Simulation summary

C2 La1 N3 Zr4(10-110) surface [R-3m] by r2SCAN (remark: on (1 0 −1 10), N next to La, H to N) => adsorption energy ΔE_ads of NH3 dissociated into neighboring fragments, calculated with r2SCAN -1.43 eV